Calculated properties

ordered KTe$_{0.5}$Se$_{0.5}$ (Pnma, orthorhombic) by r²SCAN+rVV10 → average Bader charge of K 0.79 e, average Bader charge of Te -0.59 e, average Bader charge of Se -0.99 e
Tl$_3$BO$_3$ (P6$_3$/m, hexagonal) by DFT-r2SCAN → average Bader charge of Tl 0.68 e, average Bader charge of B 2.39 e, average Bader charge of O -1.48 e
CoLa$_2$Ge (P2$_1$/m, monoclinic) by DFT-r2SCAN → average Bader charge of La 1.17 e, average Bader charge of Co -0.99 e, average Bader charge of Ge -1.34 e
PbRb$_2$As$_2$O$_7$ (C2/c, monoclinic) by DFT-r2SCAN → average Bader charge of Rb 0.88 e, average Bader charge of Pb 1.54 e, average Bader charge of As 2.75 e, average Bader charge of O -1.26 e
Gd2IrAl4Ge2 (I4/mmm) by DFT-r2SCAN → average Bader charge of Gd 1.38 e, average Bader charge of Ir -5.34 e, average Bader charge of Al 1.67 e, average Bader charge of Ge -2.06 e
SmTiO3 (Pnma) by r²SCAN+U → average Bader charge of Sm 2.17 e, average Bader charge of Ti 2.04 e, average Bader charge of O -1.40 e
PaCsAs$_2$ (R$\bar{3}$m, rhombohedral) by r²SCAN+rVV10 → average Bader charge of Cs 0.73 e, average Bader charge of Pa 1.91 e, average Bader charge of As -1.32 e
TiMnNi2Ir2Al2 (P-4m2) by DFT-r2SCAN → average Bader charge of Ti 1.53 e, average Bader charge of Mn 0.77 e, average Bader charge of Ni -0.57 e, average Bader charge of Ir -2.56 e, average Bader charge of Al 1.98 e
Ag5Au3S4 (P1) by DFT-r2SCAN → average Bader charge of Ag 0.42 e, average Bader charge of Au 0.06 e, average Bader charge of S -0.58 e
Ga$_2$Sr$_2$O$_5$ (Pbca, orthorhombic) by DFT-r2SCAN → average Bader charge of Sr 1.61 e, average Bader charge of Ga 1.88 e, average Bader charge of O -1.40 e
Zn$_4$IrSc$_5$ (P4/mmm, tetragonal) by DFT-r2SCAN → average Bader charge of Sc 1.49 e, average Bader charge of Ir -1.99 e, average Bader charge of Zn -1.37 e
Ni₂CoCe₂ (C2/m) by DFT-r2SCAN → average Bader charge of Ce 1.01 e, average Bader charge of Co -0.67 e, average Bader charge of Ni -0.68 e
GaZn$_2$AgSe$_4$ (I$\bar{4}$2m, tetragonal) by DFT-r2SCAN → average Bader charge of Ag 0.31 e, average Bader charge of Zn 0.84 e, average Bader charge of Ga 1.10 e, average Bader charge of Se -0.77 e
ZrCrP (Pnma) by DFT-r2SCAN → average Bader charge of Zr 1.40 e, average Bader charge of Cr 0.42 e, average Bader charge of P -1.82 e
Ir$_2$Rh$_3$Cr$_3$ (Immm, orthorhombic) by DFT-r2SCAN → average Bader charge of Cr 0.90 e, average Bader charge of Rh -0.58 e, average Bader charge of Ir -0.49 e
ordered NbSe$_{1.5}$S$_{0.5}$ (P$\bar{6}$m2, hexagonal) by r²SCAN+rVV10 → average Bader charge of Nb 1.58 e, average Bader charge of Se -0.75 e, average Bader charge of S -0.90 e
BiRh$_8$La$_3$ (R3m, rhombohedral) by DFT-r2SCAN → average Bader charge of La 1.40 e, average Bader charge of Rh -0.57 e, average Bader charge of Bi 0.35 e
γ-MgH$_2$ by DFT-r2SCAN → average Bader charge of Mg 1.68 e, average Bader charge of H -0.84 e
Cm(CO$_3$)F (P$\bar{6}$2m, hexagonal) by DFT-r2SCAN → average Bader charge of Cm 2.33 e, average Bader charge of C 2.39 e, average Bader charge of O -1.31 e, average Bader charge of F -0.78 e
TlRuHF$_6$ (P1, triclinic) by DFT-r2SCAN → average Bader charge of Tl 0.94 e, average Bader charge of Ru 2.19 e, average Bader charge of H 0.74 e, average Bader charge of F -0.65 e
Ca2MgSn2 (P4/mbm) by DFT-r2SCAN → average Bader charge of Ca 1.35 e, average Bader charge of Mg 1.22 e, average Bader charge of Sn -1.96 e
C$_{14}$H$_{15}$NO$_5$ (P1, triclinic) by r²SCAN+rVV10 → average Bader charge of C 0.35 e, average Bader charge of H 0.16 e, average Bader charge of O -1.24 e, average Bader charge of N -1.12 e
AuAg$_2$Ca$_8$ (C2/m, monoclinic) by DFT-r2SCAN → average Bader charge of Ca 0.93 e, average Bader charge of Ag -2.59 e, average Bader charge of Au -2.27 e
Zn$_2$Ag$_3$ (C2/m, monoclinic) by DFT-r2SCAN → average Bader charge of Ag -0.19 e, average Bader charge of Zn 0.28 e